RbAgAu2S2 [No. 12] was studied in r2SCAN+rVV10, where its elastic constant (C46) equals 0.6 GPa.
FrYTe2 [R-3m] was studied in r2SCAN+rVV10, where its elastic constant (C11) equals 53.5 GPa, its elastic constant (C12) equals 15.1 GPa, its elastic constant (C13) equals 20.5 GPa, its elastic constant (C33) equals 61.3 GPa, its elastic constant (C44) equals 21.3 GPa and its elastic constant (C14) equals 9.3 GPa.
Within r2SCAN+rVV10, AsTeSe4 [No. 12] is found to have an elastic constant (C11) of 37.0 GPa, an elastic constant (C12) of 19.1 GPa, an elastic constant (C13) of 23.5 GPa, an elastic constant (C22) of 88.4 GPa, an elastic constant (C23) of 39.1 GPa and an elastic constant (C33) of 82.1 GPa.
ScPd2Au6 [No. 12] was studied in DFT-r2SCAN, where its elastic constant (C44) equals 51.2 GPa, its elastic constant (C55) equals 41.8 GPa, its elastic constant (C66) equals 63.2 GPa, its elastic constant (C15) equals 1.2 GPa, its elastic constant (C25) equals 0.3 GPa and its elastic constant (C35) equals 2.2 GPa.
TiOF [No. 10] was studied in r2SCAN+U, where its elastic constant (C46) equals -15.7 GPa.
Within DFT-r2SCAN, La5Pt2Si2 [Cmce] (remark: elastically unstable) is found to have an elastic constant (C11) of 89.5 GPa, an elastic constant (C12) of 48.2 GPa, an elastic constant (C13) of 49.5 GPa, an elastic constant (C22) of 116 GPa, an elastic constant (C23) of 45.7 GPa and an elastic constant (C33) of 104 GPa.
MnAs2Te4 [No. 12] was studied in r2SCAN+rVV10, where its elastic constant (C46) equals 3.1 GPa.
Sc8P3NSe4 [No. 166] was studied in DFT-r2SCAN, where its elastic constant (C11) equals 195 GPa, its elastic constant (C12) equals 50.0 GPa, its elastic constant (C13) equals 60.2 GPa, its elastic constant (C33) equals 180 GPa, its elastic constant (C44) equals 77.7 GPa and its elastic constant (C14) equals -16.0 GPa.
Y3Sc4Pt4 [Immm] was studied in DFT-r2SCAN, where its elastic constant (C44) equals 13.9 GPa, its elastic constant (C55) equals 20.0 GPa and its elastic constant (C66) equals 36.5 GPa.
C16H12FeN8 [No. 15] was studied in r2SCAN+rVV10, where its elastic constant (C46) equals -0.2 GPa.
Within DFT-r2SCAN, La5YAg6 [No. 65] is found to have an elastic constant (C44) of 22.3 GPa, an elastic constant (C55) of 23.9 GPa and an elastic constant (C66) of 14.3 GPa.
Within DFT-r2SCAN, delta-ZnAu2(CN)4 is found to have an elastic constant (C46) of 2.6 GPa.
CoMnFeO4 [No. 91] was studied in r2SCAN+U, where its elastic constant (C11) equals 301 GPa, its elastic constant (C12) equals 94.8 GPa, its elastic constant (C13) equals 137 GPa, its elastic constant (C33) equals 222 GPa, its elastic constant (C44) equals 83.3 GPa and its elastic constant (C66) equals 38.2 GPa.
Li2US3 [C2/m] was studied in DFT-r2SCAN, where its elastic constant (C11) equals 83.5 GPa, its elastic constant (C12) equals 31.3 GPa, its elastic constant (C13) equals 20.1 GPa, its elastic constant (C22) equals 85.0 GPa, its elastic constant (C23) equals 21.3 GPa and its elastic constant (C33) equals 70.4 GPa.
WRh4Ir2Pt2 [No. 12] was studied in DFT-r2SCAN, where its elastic constant (C11) equals 465 GPa, its elastic constant (C12) equals 224 GPa, its elastic constant (C13) equals 203 GPa, its elastic constant (C22) equals 470 GPa, its elastic constant (C23) equals 217 GPa and its elastic constant (C33) equals 464 GPa.
Nb7B4C4 [No. 71] was studied in DFT-r2SCAN, where its elastic constant (C11) equals 562 GPa, its elastic constant (C12) equals 184 GPa, its elastic constant (C13) equals 147 GPa, its elastic constant (C22) equals 531 GPa, its elastic constant (C23) equals 160 GPa and its elastic constant (C33) equals 565 GPa.
Within DFT-r2SCAN, Cu2HgSiSeS3 [No. 8] is found to have an elastic constant (C44) of 37.8 GPa, an elastic constant (C55) of 37.1 GPa, an elastic constant (C66) of 18.5 GPa, an elastic constant (C15) of -1.2 GPa, an elastic constant (C25) of -0.2 GPa and an elastic constant (C35) of -0.8 GPa.
CaCu2Al9 [No. 141] was studied in DFT-r2SCAN, where its elastic constant (C11) equals 127 GPa, its elastic constant (C12) equals 70.7 GPa, its elastic constant (C13) equals 65.4 GPa, its elastic constant (C33) equals 109 GPa, its elastic constant (C44) equals 29.3 GPa and its elastic constant (C66) equals 42.9 GPa.
Ca3Ag2Sn3 [No. 63] was studied in DFT-r2SCAN, where its elastic constant (C11) equals 99.4 GPa, its elastic constant (C12) equals 29.2 GPa, its elastic constant (C13) equals 34.9 GPa, its elastic constant (C22) equals 82.3 GPa, its elastic constant (C23) equals 36.0 GPa and its elastic constant (C33) equals 80.1 GPa.
Hf2MoIn [No. 123] was studied in DFT-r2SCAN, where its elastic constant (C11) equals 226 GPa, its elastic constant (C12) equals 96.3 GPa, its elastic constant (C13) equals 98.3 GPa, its elastic constant (C33) equals 165 GPa, its elastic constant (C44) equals 65.2 GPa and its elastic constant (C66) equals 71.0 GPa.
LaSbF8 [No. 11] was studied in DFT-r2SCAN, where its elastic constant (C46) equals -0.4 GPa.
Y6NiAs2 [No. 189] was studied in DFT-r2SCAN, where its elastic constant (C11) equals 115 GPa, its elastic constant (C12) equals 45.6 GPa, its elastic constant (C13) equals 46.4 GPa, its elastic constant (C33) equals 107 GPa and its elastic constant (C44) equals 48.6 GPa.
Nb3PtN [No. 63] was studied in DFT-r2SCAN (remark: elastically unstable), where its elastic constant (C44) equals -2.2 GPa, its elastic constant (C55) equals 83.2 GPa and its elastic constant (C66) equals 103 GPa.
Ca2Cu [No. 62] was studied in r2SCAN+rVV10, where its elastic constant (C11) equals 33.9 GPa, its elastic constant (C12) equals 19.7 GPa, its elastic constant (C13) equals 16.5 GPa, its elastic constant (C22) equals 46.5 GPa, its elastic constant (C23) equals 20.0 GPa and its elastic constant (C33) equals 41.9 GPa.
Sr5PdP [No. 11] was studied in r2SCAN+rVV10, where its elastic constant (C44) equals 13.8 GPa, its elastic constant (C55) equals 11.6 GPa, its elastic constant (C66) equals 8.0 GPa, its elastic constant (C15) equals 0.6 GPa, its elastic constant (C25) equals -1.3 GPa and its elastic constant (C35) equals -4.1 GPa.
GeV(BO3)2 [No. 148] was studied in r2SCAN+U, where its elastic constant (C15) equals -17.1 GPa.
alpha-Zn3(PO4)2 was studied in DFT-r2SCAN, where its elastic constant (C44) equals 36.6 GPa, its elastic constant (C55) equals 23.8 GPa, its elastic constant (C66) equals 25.6 GPa, its elastic constant (C15) equals -1.4 GPa, its elastic constant (C25) equals -4.0 GPa and its elastic constant (C35) equals -2.2 GPa.
Ca5In2As6 [No. 55] was studied in r2SCAN+rVV10, where its elastic constant (C11) equals 104 GPa, its elastic constant (C12) equals 22.6 GPa, its elastic constant (C13) equals 25.2 GPa, its elastic constant (C22) equals 99.2 GPa, its elastic constant (C23) equals 34.3 GPa and its elastic constant (C33) equals 113 GPa.
Within DFT-r2SCAN, YRu4Sn6 [I-42m] is found to have an elastic constant (C11) of 216 GPa, an elastic constant (C12) of 81.1 GPa, an elastic constant (C13) of 90.1 GPa, an elastic constant (C33) of 224 GPa, an elastic constant (C44) of 64.6 GPa and an elastic constant (C66) of 52.2 GPa.
AgGeO(AsO4) [No. 15] was studied in DFT-r2SCAN, where its elastic constant (C46) equals 10.0 GPa.
YBi3V4O16 [C222] was studied in DFT-r2SCAN, where its elastic constant (C44) equals 85.0 GPa, its elastic constant (C55) equals 40.2 GPa and its elastic constant (C66) equals 40.4 GPa.
Y5Rh [No. 12] was studied in DFT-r2SCAN, where its elastic constant (C46) equals -5.5 GPa.